Simulation summary

Calculations on ZrMo3B2C2 in Amm2, #38 with r2SCAN meta-GGA yield a compression modulus of 290 GPa.

Calculations on Ta2V2C3 in C2/m, #12 with r2SCAN meta-GGA yield a compression modulus of 248 GPa.

Calculations on Bi2NiGaO6 in R3 with r²SCAN+U yield a compression modulus of 127 GPa.

With r²SCAN+rVV10, we obtain for BiInSe in Pnma, #62 a compression modulus of 29 GPa.

Calculations on InU3O10 in P-1, #2 with r²SCAN+U yield a compression modulus of 126 GPa.

With r2SCAN meta-GGA, we obtain for Ni31Ir in I4/mmm a compression modulus of 223 GPa.

With r2SCAN meta-GGA, we obtain for Y2TiN3 in P6_3/mmc, #194 a compression modulus of 196 GPa.

With MEAM (force field), we obtain for CoNi3 in Imm2, #44 a compression modulus of 203 GPa.

With r2SCAN meta-GGA, we obtain for Ba2LaAg5Se6 in C2/m, #12 a compression modulus of 47 GPa.

In the lab, CdTe (F-43m) shows a bulk modulus of 42.9 GPa. With r²SCAN+rVV10, we obtain for hexagonal cadmium telluride a compression modulus of 42 GPa.

With r2SCAN meta-GGA, we obtain for SrMn6Ge6 in Cmmm, #65 a compression modulus of 62 GPa.

Calculations on TaPt3 in P-6m2, #187 with MACE-MPA-0 (machine-learned potential) yield a compression modulus of 227 GPa.

Calculations on K3Na3Bi7Te14 in Pm, #6 with r²SCAN+rVV10 yield a compression modulus of 30 GPa.

Calculations on MgCu5 in F-43m with r2SCAN meta-GGA yield a compression modulus of 123 GPa.

Calculations on Rb2Sc4O7 in P-31m with r2SCAN meta-GGA yield a compression modulus of 108 GPa.

Calculations on Ba2SrZn3 in P4/mmm with r2SCAN meta-GGA yield a compression modulus of 25 GPa.